First-principles data

With r²SCAN, we obtain for the (011) facet of NiPtGeSi [No. 11] (slab: large) an adsorption energy of H2O by r2SCAN of -0.63 eV, an adsorption energy of NH3 by r2SCAN of -1.20 eV and an adsorption energy of H2O less that of NH3 by r2SCAN of 0.57 eV.